{"formula": "V₆AlSn", "sg": "P3, No. 143", "xc": "PET-MAD-S 1.6 (machine-learned potential)", "modulus of rigidity (Hill average) [GPa]": 38.61, "polycrystalline Young's modulus (Hill) [GPa]": 106.9, "highest zone-center phonon frequency of the computed cell [cm-1]": 382.5, "energy per atom referenced to the Pm-3 atomic arrangement [meV per atom]": -8.763, "νH": 0.385, "polycrystalline longitudinal sound velocity [km s⁻¹]": 5.637}